Compound, Space group, Functional, Energy at which direct absorption first reaches 1 per micrometre [eV], Calculated energy difference ΔE (absorption onset minus band gap) [eV], Energy at which direct absorption first reaches 10 per micrometre [eV], Direct absorption coefficient at 589 nm [per μm], "Ideal solar cell efficiency η (thickness L = 0.5 μm, direct absorption) [%]"
Rb2NpCl2F4, C2/m, r2SCAN+rVV10 shifted to the HSE06 gap, 6.13, 2.06, 6.71, 0.00, 0.0